Computed values

crystal & symmetry & method & result \\
\hline
Ba3PbCa4Te8 & No. 139 & hybrid DFT (HSE06) & unit cell volume (Z = 2) 1195 Å³ \\
W2SSe2Te & No. 156 & r2SCAN+D3(BJ) & volume of the unit cell (6 atoms) 125.5 Å³ \\
SrNiPdSi2 & No. 119 & DFT (r2SCAN) & unit cell volume 175.8 Å³; number of atoms in the cell 10; volume per atom 17.58 Å³ \\
ordered InAs0.5P0.5 & No. 8 & DFT-PBE & conventional cell volume (16 atoms) 444.7 Å³; volume per atom 27.79 Å³ \\
ordered Si0.5Ge2.5N4 & No. 82 & PET-OMAD-S (machine-learned potential) & unit-cell volume (28 atoms) 307.9 Å³ \\
NaHSO4 & No. 1 & DFT (r2SCAN) & cell volume (7 atoms) 79.17 Å³ \\
InAlNSb & No. 160 & DFT-PBEsol & conventional cell volume (hexagonal axes) 256.4 Å³; number of atoms in the cell 12; volume per atom 21.36 Å³ \\
TiPt3Si4 & No. 6 & DFT (r2SCAN) & unit cell volume 122.5 Å³; number of formula units Z 1; volume per atom 15.31 Å³ \\
CeSi5 & No. 71 & DFT (r2SCAN) & volume of the conventional unit cell (12 atoms) 210.0 Å³ \\
Ce3Ir2Cu2Si4 & No. 71 & DFT (r2SCAN) & volume of the unit cell 409.2 Å³; number of atoms in the cell 22 \\
V2SiO7 & P42/m & r2SCAN+U & unit cell volume (Z = 2) 552.4 Å³; volume per atom 27.62 Å³ \\
Cr2OCl2 & No. 12 & r2SCAN+U & volume of the conventional unit cell 191.3 Å³; number of formula units Z 2; volume per atom 19.13 Å³ \\